Simulation summary

Formula, Symmetry, Method, Result
Ga2Al2SbAs3, R3m, PBE, unit cell volume (hexagonal axes) 607.2 Å³; number of formula units Z 3; volume per atom 25.30 Å³
LiZrRhPb, F-43m, PET-MAD-S 1.6 (machine-learned potential), unit cell volume (Z = 4) 280.0 Å³
AuK, Fm-3m, r2SCAN+rVV10, unit cell volume 282.6 Å³; number of formula units Z 4
PtBaH3, I4/mmm, r2SCAN+rVV10, unit cell volume (Z = 4) 268.6 Å³; volume per atom 13.43 Å³
TiYP2, R-3m, PBEsol, "unit cell volume (hexagonal axes, 12 atoms) 217.2 Å³"
NiNaKF5, Pmmm, r2SCAN+U, unit cell volume (Z = 1) 118.2 Å³
diamond-cubic Ge, Fd-3m, r²SCAN, unit cell volume 182.7 Å³; number of atoms in the cell 8
TeI3, Cm, PET-MAD-S 1.6+D3(BJ) (machine-learned potential), unit cell volume 662.3 Å³; number of formula units Z 4; volume per atom 41.39 Å³
Ir6GeSi2, P-62m, PBE, unit cell volume (Z = 1) 131.0 Å³; volume per atom 14.55 Å³
Nb3Na2B12, R-3m, PBE, "unit cell volume (hexagonal axes, Z = 3) 506.9 Å³"
Ni2CuSi, Fm-3m, SevenNet-0 (machine-learned potential), unit cell volume 176.9 Å³; number of atoms in the cell 16
Pd3Ir, I4/mmm, PET-MAD-S 1.6 (machine-learned potential), unit cell volume (8 atoms) 116.9 Å³; volume per atom 14.61 Å³